Within PBE+U, CuCoNiF6 (space group P42nm) is found to have a unit cell volume of 210.8 Å³ and a number of formula units Z of 2.
InVZrC (space group P-3m1, No. 164) was studied in DFT (PBEsol), where its conventional cell volume equals 124.1 Å³ and its number of formula units Z equals 2.
Within DFT (r2SCAN), Ga2Rh3Sr (space group P6/mmm, No. 191) is found to have a unit-cell volume of 105.9 Å³ and a number of formula units Z of 1.
B2 RhMn was studied in r²SCAN+rVV10, where its unit cell volume equals 27.39 Å³ and its number of formula units Z equals 1.
Hg2MgSr (space group P4/mmm, No. 123) was studied in DFT (r2SCAN), where its unit cell volume equals 101.8 Å³ and its number of formula units Z equals 1.
Within DFT (PBEsol), BeCd6Te7 (space group R3m, No. 160) is found to have a unit cell volume (hexagonal axes) of 1370 Å³, a number of formula units Z of 3 and a volume per atom of 32.62 Å³.
Within DFT (PBE), Bi3IrBr2 (space group Cmcm) is found to have a conventional cell volume (24 atoms) of 789.4 Å³ and a volume per atom of 32.89 Å³.
Hf4C3N (space group Pm-3m, No. 221) was studied in CHGNet 0.3.0 (machine-learned potential), where its unit cell volume (8 atoms) equals 98.57 Å³.
AlV3C (space group Pnma, No. 62) was studied in DFT (r2SCAN), where its cell volume (20 atoms) equals 243.2 Å³.
InGa3N3As (space group P3m1, No. 156) was studied in MACE-MPA-0 (machine-learned potential), where its volume of the unit cell (8 atoms) equals 136.0 Å³.
Within PET-OMAD-S (machine-learned potential), Cs2O (caesium oxide) (space group R-3m, No. 166) is found to have a cell volume V (hexagonal axes, 9 atoms) of 326.6 Å³.
VInSbF6 (space group P3, No. 143) was studied in r²SCAN+U+rVV10, where its unit-cell volume equals 145.3 Å³ and its number of atoms in the cell equals 9.
Nb4AsP3 (space group C2) was studied in DFT (PBEsol), where its unit cell volume equals 255.0 Å³ and its number of formula units Z equals 2.
Cd3S2Te (space group P6_3mc, No. 186) was studied in Stillinger-Weber (force field), where its unit cell volume (Z = 2) equals 331.0 Å³.
RhYSi (space group Pnma, No. 62) was studied in DFT (r2SCAN), where its volume of the conventional unit cell equals 215.8 Å³, its number of atoms in the cell equals 12 and its volume per atom equals 17.98 Å³.
C8H8N2O (space group P-1, No. 2) was studied in r²SCAN+rVV10, where its unit cell volume (Z = 2) equals 335.9 Å³.
Within r²SCAN+rVV10, BiSI (space group P3m1) is found to have a cell volume V (3 atoms) of 98.43 Å³.
HfTiNb2Si4 (space group Pmmm) was studied in DFT (PBEsol), where its unit cell volume equals 124.2 Å³ and its number of formula units Z equals 1.
Within Stillinger-Weber (force field), Cd2Hg2S3Se (space group Pmm2) is found to have a unit cell volume of 205.5 Å³ and a number of atoms in the cell of 8.
Within DFT (r2SCAN), ordered Hg0.5Zn0.5SnBi2 (space group I-4, No. 82) is found to have a unit-cell volume (16 atoms) of 585.3 Å³ and a volume per atom of 36.58 Å³.
Within SCAN+rVV10, Sn2SSe2Te (space group P3m1, No. 156) is found to have a unit cell volume of 161.9 Å³, a number of formula units Z of 1 and a volume per atom of 26.99 Å³.
Within DFT (PBEsol), ordered Ga0.5Al0.5As0.5Sb0.5 (space group R3m, No. 160) is found to have a conventional cell volume (hexagonal axes, 24 atoms) of 620.7 Å³ and a volume per atom of 25.86 Å³.
AlNbO4 (space group Pnc2) was studied in SevenNet-0 (machine-learned potential), where its unit cell volume (12 atoms) equals 126.0 Å³.
Within DFT (PBEsol), Hg3Zn4Se3Te4 (space group R3m, No. 160) is found to have a unit cell volume (hexagonal axes, Z = 3) of 1187 Å³.